Computed values

r2SCAN meta-GGA run on chalcopyrite magnesium silicon phosphide, temperature: 300 finished: r2SCAN BTE lattice thermal conductivity along c at 300 K = 26.11 W/(m·K)
r2SCAN meta-GGA run on GaLaO6Te (P312, trigonal), temperature: 300 finished: r2SCAN BTE lattice thermal conductivity along c at 300 K = 6.49 W/(m·K)
r2SCAN meta-GGA run on La4BiHO3Te (Pmm2), temperature: 300 finished: r2SCAN BTE lattice thermal conductivity along c at 300 K = 1.23 W/(m·K)
r2SCAN meta-GGA run on Be2AlF7 (C2), temperature: 300, grain: 20 finished: r2SCAN BTE lattice thermal conductivity along c at 300 K = 10.60 W/(m·K)
r2SCAN+rVV10 run on MgCd2Te3 (Imm2), temperature: 300, grain: 20 finished: r2SCAN BTE lattice thermal conductivity along c at 300 K = 4.17 W/(m·K)
r2SCAN meta-GGA run on Zn2GaO2N (Cmc21), temperature: 300 finished: r2SCAN BTE lattice thermal conductivity along c at 300 K = 40.60 W/(m·K)
r2SCAN+D4 run on MoO2 (P63/mmc), temperature: 300 finished: r2SCAN BTE lattice thermal conductivity along c at 300 K = 3.01 W/(m·K), increase in lattice thermal conductivity on isotopic purification at 300 K (dispersion-corrected r2SCAN) = 17.9 %
r2SCAN meta-GGA run on Be3Se4Zn (I-42m, tetragonal), temperature: 300 finished: r2SCAN BTE lattice thermal conductivity along c at 300 K = 25.40 W/(m·K)